DFT results

Cs2MgHg2Te4 in I222 was studied in r2SCAN+rVV10, where its cell volume V equals 1354 Å³ and its number of atoms in the cell equals 36.
Within MACE-MPA-0 (machine-learned potential), LaCoSi3 in Fmm2 is found to have a unit cell volume (20 atoms) of 339.3 Å³ and a volume per atom of 16.97 Å³.
Within r2SCAN, K2Mg(SO4)2·2H2O in P-1 is found to have a unit-cell volume of 216.6 Å³ and a number of formula units Z of 1.
Sn6O in P-31m was studied in PBEsol, where its volume of the conventional unit cell (Z = 1) equals 164.5 Å³.
TcIr3 in P6_3/mmc was studied in r2SCAN, where its cell volume V equals 113.0 Å³, its number of atoms in the cell equals 8 and its volume per atom equals 14.13 Å³.
Within r2SCAN, spinel cadmium ferrite is found to have a conventional cell volume of 660.8 Å³ and a number of atoms in the cell of 56.
TiGeSi in C2/c was studied in PET-MAD-S 1.6 (machine-learned potential), where its unit cell volume (Z = 4) equals 177.9 Å³ and its volume per atom equals 14.83 Å³.
Ca2MgNi16 in R3m was studied in r2SCAN, where its unit-cell volume (hexagonal axes) equals 718.2 Å³, its number of formula units Z equals 3 and its volume per atom equals 12.60 Å³.
Within r2SCAN, Ca2Ga2O5 in Ima2 is found to have a cell volume (36 atoms) of 434.5 Å³.
Within MS1, Ca2PdCuP2 in P-6m2 is found to have a unit-cell volume (Z = 1) of 116.9 Å³ and a volume per atom of 19.49 Å³.
Within PBEsol, V2STe2 in P-6m2 is found to have a unit cell volume (Z = 1) of 106.4 Å³ and a volume per atom of 21.27 Å³.
wurtzite magnesium telluride was studied in PET-OMAD-S (machine-learned potential), where its volume of the conventional unit cell (Z = 2) equals 133.3 Å³ and its volume per atom equals 33.34 Å³.
BaCuZnIn in R3m was studied in HSE06, where its volume of the unit cell (hexagonal axes, 12 atoms) equals 325.1 Å³.
Pb5SSe2Te2 in I4mm was studied in PBEsol, where its unit cell volume (20 atoms) equals 602.6 Å³.
MgY2Cd in P4mm was studied in PET-OMat-S (machine-learned potential), where its cell volume V equals 109.4 Å³ and its number of formula units Z equals 1.
Within r2SCAN, YGe3N5 in Pna21 is found to have a unit cell volume of 481.0 Å³ and a number of atoms in the cell of 36.